First-principles data

According to r2SCAN+rVV10, FrNa2BS3 (Pmmn) has an electron DOS mass mde of 2.8 m₀, an effective conduction band density of states (300 K) of 1.2e+20 per cm³, an E_CB2 − E_CB1 of 0.19 eV, a hole mass of 1.4 m₀, a m*_DOS,h of 2.1 m₀ and an effective density of states for holes at T = 300 K of 7.6e+19 per cm³. At the r2SCAN+U+rVV10 level, I6 Mn1 Po1 (P-31m) shows an electron DOS mass mde of 5.4 m₀, an effective conduction band density of states (300 K) of 3.2e+20 per cm³, an energy distance to the next-lowest conduction band with the same spin orientation of 0.00 eV, a hole mass of 2.0 m₀, a m*_DOS,h of 5.4 m₀ and an effective density of states for holes at T = 300 K of 3.2e+20 per cm³. According to r2SCAN+U, Ca1 Cr1 O12 P4 (C2/c) has an electron DOS mass mde of 14 m₀, an effective conduction band density of states (300 K) of 1.3e+21 per cm³, an energy distance to the next-lowest conduction band with the same spin orientation of 0.00 eV, an energy of the opposite-spin conduction band minimum above the CBM of 1.04 eV, a hole mass of 10 m₀ and a m*_DOS,h of 6.1 m₀. At the DFT (r2SCAN) level, the radium copper oxide RaCuO₂ (Cmcm) shows an electron DOS mass mde of 9.3 m₀, an effective conduction band density of states (300 K) of 7.2e+20 per cm³, an energy distance to the next-lowest conduction band with the same spin orientation of 0.12 eV, a hole mass of 1.1 m₀, a m*_DOS,h of 4.6 m₀ and an effective density of states for holes at T = 300 K of 2.5e+20 per cm³. According to r2SCAN+U, the zinc manganese fluoride ZnMn₃F₈ (C222) has an electron DOS mass mde of 0.36 m₀, an effective conduction band density of states (300 K) of 5.4e+18 per cm³, an energy distance to the next-lowest conduction band with the same spin orientation of 2.17 eV, an energy of the opposite-spin conduction band minimum above the CBM of 0.22 eV, a hole mass of 38 m₀ and a m*_DOS,h of 20 m₀. According to DFT (r2SCAN), As4 Ge1 Si1 Zn2 (I-4) has an electron DOS mass mde of 0.32 m₀, an effective conduction band density of states (300 K) of 4.5e+18 per cm³, an E_CB2 − E_CB1 of 0.43 eV, a hole mass of 0.36 m₀, a m*_DOS,h of 0.53 m₀ and an effective density of states for holes at T = 300 K of 9.6e+18 per cm³. According to r2SCAN+U, Fe1 Mg1 O6 Te1 (P312) has an electron DOS mass mde of 4.1 m₀, an effective conduction band density of states (300 K) of 2.1e+20 per cm³, an energy distance to the next-lowest conduction band with the same spin orientation of 1.35 eV, a hole mass of 9.3 m₀, a m*_DOS,h of 13 m₀ and an effective density of states for holes at T = 300 K of 1.2e+21 per cm³. At the r2SCAN+rVV10 level, C₁₂H₈CdCl₂N₂ (C2/c) shows an electron DOS mass mde of 3.7 m₀, an effective conduction band density of states (300 K) of 1.8e+20 per cm³, an E_CB2 − E_CB1 of 0.00 eV, a hole mass of 9.7 m₀, a m*_DOS,h of 8.5 m₀ and an effective density of states for holes at T = 300 K of 6.2e+20 per cm³. According to r2SCAN+rVV10, SrSn₂Cl₆·5H₂O (C2/c) has an electron DOS mass mde of 3.9 m₀, an effective conduction band density of states (300 K) of 1.9e+20 per cm³, an E_CB2 − E_CB1 of 0.06 eV, a hole mass of 6.5 m₀, a m*_DOS,h of 8.1 m₀ and an effective density of states for holes at T = 300 K of 5.8e+20 per cm³. At the r2SCAN+U+rVV10 level, the potassium thallium titanium chloride KTl₂TiCl₆ (P-1) shows an electron DOS mass mde of 4.2 m₀, an effective conduction band density of states (300 K) of 2.1e+20 per cm³, an energy distance to the next-lowest conduction band with the same spin orientation of 0.01 eV, an energy of the opposite-spin conduction band minimum above the CBM of 0.59 eV, a hole mass of 4.6 m₀ and a m*_DOS,h of 4.1 m₀. According to DFT (r2SCAN), half-Heusler ZrIrAs (F-43m) has an electron DOS mass mde of 0.12 m₀, an effective conduction band density of states (300 K) of 1e+18 per cm³, an E_CB2 − E_CB1 of 2.07 eV, a hole mass of 0.50 m₀, a m*_DOS,h of 1.8 m₀ and an effective density of states for holes at T = 300 K of 6.2e+19 per cm³. According to r2SCAN+U, Cl2 Cr1 F1 Ga1 (P4/mmm) has an electron DOS mass mde of 0.34 m₀, an effective conduction band density of states (300 K) of 5e+18 per cm³, an energy distance to the next-lowest conduction band with the same spin orientation of 0.34 eV, a hole mass of 1.9 m₀, a m*_DOS,h of 5.2 m₀ and an effective density of states for holes at T = 300 K of 3e+20 per cm³. According to r2SCAN+rVV10, C₅H₅BrClN (Pca2₁) has an electron DOS mass mde of 4.8 m₀, an effective conduction band density of states (300 K) of 2.6e+20 per cm³, an E_CB2 − E_CB1 of 0.00 eV, a hole mass of 6.9 m₀, a m*_DOS,h of 9.3 m₀ and an effective density of states for holes at T = 300 K of 7.2e+20 per cm³. At the r2SCAN+rVV10 level, Fr3 H2 I1 (P-3m1) shows an electron DOS mass mde of 0.45 m₀, an effective conduction band density of states (300 K) of 7.5e+18 per cm³, an E_CB2 − E_CB1 of 1.33 eV, a hole mass of 1.4 m₀, a m*_DOS,h of 2.7 m₀ and an effective density of states for holes at T = 300 K of 1.1e+20 per cm³. At the r2SCAN+rVV10 level, Be1 I2 O6 (C2/c) shows an electron DOS mass mde of 3.9 m₀, an effective conduction band density of states (300 K) of 2e+20 per cm³, an E_CB2 − E_CB1 of 0.00 eV, a hole mass of 3.0 m₀, a m*_DOS,h of 4.3 m₀ and an effective density of states for holes at T = 300 K of 2.3e+20 per cm³. At the r2SCAN+rVV10 level, the lithium strontium lead chloride Li₂SrPbCl₆ (R3) shows an electron DOS mass mde of 0.86 m₀, an effective conduction band density of states (300 K) of 2e+19 per cm³, an E_CB2 − E_CB1 of 1.27 eV, a hole mass of 4.4 m₀, a m*_DOS,h of 14 m₀ and an effective density of states for holes at T = 300 K of 1.2e+21 per cm³.